Calculated properties

formula; symmetry; method; result
MgV2Te4; C2/m; r²SCAN; conventional cell volume (14 atoms) 362.9 Å³
BiPTe2S; P2/m; PET-MAD-S 1.6+D3(BJ) (machine-learned potential); conventional cell volume (Z = 2) 283.5 Å³